DFT results

Calculations on TaW7 (space group Im-3m) with rVV10 yield a density of states within about 0.2 eV of the Fermi level of 0.420 states/eV per atom. Calculations on Pt2Al3 (space group P-3m1) with LDA yield a density of states within about 0.2 eV of the Fermi level of 0.178 states/eV per atom.